Calculated properties

r2SCAN+rVV10 run on trigonal LiPdRuF₆ (P312) finished: unit-cell volume (Z = 1) = 105.9 Å³, volume per atom = 11.77 Å³
rSCAN run on Zr6PdSi2 (P-62m) finished: unit-cell volume = 179.0 Å³, number of formula units Z = 1, volume per atom = 19.88 Å³
DFT (PBEsol) run on hexagonal CdAgBi (P6₃mc) finished: unit-cell volume = 148.7 Å³, number of formula units Z = 2
r2SCAN+rVV10 run on monoclinic Fe₂Te₃O₁₂ (P2₁/c) (remark: not the ground state) finished: unit-cell volume = 990.4 Å³, number of atoms in the cell = 68
DFT-LDA run on GaInNSb (P4/mmm) finished: unit-cell volume (Z = 1) = 71.74 Å³
r2SCAN meta-GGA run on monoclinic BaSr₂Zn₃O₆ (C2) finished: unit-cell volume = 376.8 Å³, number of formula units Z = 2
r2SCAN+rVV10 run on GaAlTe5 (I-4) finished: unit-cell volume = 443.4 Å³, number of atoms in the cell = 14, volume per atom = 31.67 Å³
DFT (PBEsol) run on monoclinic Co₃Ga₂Ge₂ (C2/m) (remark: doubtful: it relaxed to a cell whose proportions differ from the given one's by over 8%) finished: unit-cell volume (Z = 2) = 179.5 Å³
HSE06+D3 run on triclinic C₁₅H₁₀Te₂ (P-1) finished: unit-cell volume (54 atoms) = 668.6 Å³
r2SCAN+rVV10 run on α-thorium dicarbide (C2/c) finished: unit-cell volume (Z = 4) = 186.1 Å³, volume per atom = 15.51 Å³
MACE-MPA-0 (machine-learned potential) run on tetragonal SrReSbBi (I4/mmm) (remark: doubtful: it relaxed to a cell whose proportions differ from the given one's by over 8%) finished: unit-cell volume (16 atoms) = 449.1 Å³
r2SCANh run on monoclinic Zn₁₆ReP₇N₂₄ (Pm) finished: unit-cell volume (48 atoms) = 510.2 Å³
r2SCAN meta-GGA run on tetragonal CsZn₄PAs₂ (P4/mmm) finished: unit-cell volume (Z = 1) = 180.5 Å³
MACE-MPA-0 (machine-learned potential) run on monoclinic Ag₂Ga₂SeTe₃ (C2) finished: unit-cell volume = 483.2 Å³, number of formula units Z = 2
SevenNet-0 (machine-learned potential) run on cubic Cu₃Ge (copper germanide) (Pm-3m) finished: unit-cell volume = 50.85 Å³, number of formula units Z = 1, volume per atom = 12.71 Å³
DFT (PBE) run on ErNiSb (F-43m) finished: unit-cell volume (Z = 4) = 257.6 Å³
PET-OMAD-S (machine-learned potential) run on perovskite BaZrS3 (Pnma) finished: unit-cell volume (Z = 4) = 487.1 Å³
DFT (PBE) run on orthorhombic ReNiP (Pnma) finished: unit-cell volume (12 atoms) = 146.5 Å³
r2SCAN meta-GGA run on hexagonal Ta₅OsSi₃ (P6₃/mcm) finished: unit-cell volume = 288.2 Å³, number of atoms in the cell = 18
PBE+D3 run on A15 Mo3Ga (Pm-3n) finished: unit-cell volume = 118.6 Å³, number of formula units Z = 2
r2SCAN+rVV10 run on rhombohedral Li₃Sc₅Te₈ (R-3m) finished: unit-cell volume (hexagonal axes) = 1218 Å³, number of formula units Z = 3
DFT (PBEsol) run on hexagonal BaPdAg (P6₃/mmc) finished: unit-cell volume = 158.6 Å³, number of formula units Z = 2
r2SCAN meta-GGA run on tetragonal Cu₃SnS₄ finished: unit-cell volume (16 atoms) = 308.2 Å³
DFT (PBEsol) run on cubic LiEuHfWO₆ (F-43m) finished: unit-cell volume (40 atoms) = 506.0 Å³
r2SCAN+U run on SrLaMnO4 (Cmcm) finished: unit-cell volume (Z = 4) = 378.3 Å³, volume per atom = 13.51 Å³
r2SCAN+rVV10 run on Rb2MoS4 (Pnma) finished: unit-cell volume (28 atoms) = 826.6 Å³
PBE+U run on hexagonal Rb₂KMn₃F₉ (P6₃/mmc) finished: unit-cell volume = 495.0 Å³, number of atoms in the cell = 30
r2SCAN meta-GGA run on Li2GaRhO4 (P2/m) finished: unit-cell volume (8 atoms) = 72.86 Å³
r2SCAN meta-GGA run on tetragonal TaAu₂ (I4/mmm) finished: unit-cell volume = 526.5 Å³, number of atoms in the cell = 30, volume per atom = 17.55 Å³
PET-MAD (a learned potential that was trained on r2SCAN), at its own relaxed structure and not DFT's run on orthorhombic K₂O₂ (potassium peroxide) (Cmce) finished: unit-cell volume = 298.9 Å³, number of formula units Z = 4
HSE06 hybrid DFT run on tetragonal MgS (magnesium sulfide) (P4₂/mnm) finished: unit-cell volume (8 atoms) = 189.5 Å³
r2SCAN+U+rVV10 run on monoclinic CuAu₂InO₆ (C2/c) finished: unit-cell volume (40 atoms) = 507.2 Å³, volume per atom = 12.68 Å³